Computed values

Crystal & Symmetry & Case & Functional & Remark & Lowest stable charge [e] \\
\hline
ordered Hf₀.₅Zr₀.₅O₂ & Pc, no. 7 & complex formed by a Sr dopant on a Hf site and an Y dopant on a Zr site, compositionally ordered alloy & DFT-HSE06 & shallow levels aren't counted & -3 \\
zinc-blende CdTe & F-43m & Na on Cd's site next to P on Te's site & DFT-HSE06 & shallow levels aren't counted & -2 \\
m-O₂Zr & - & complex formed by a Ca dopant on a Zr site and a F dopant on an O site & DFT-HSE06 & shallow levels aren't counted & -1 \\